Computed values

hybrid DFT (HSE06) run on Zn2HgMgSe4 in #121, N replacing Se (remark: further charges may be stable) finished: (+/-) defect level above the top of the valence band = 0.10 eV, (+/-) defect level below the bottom of the conduction band = 1.88 eV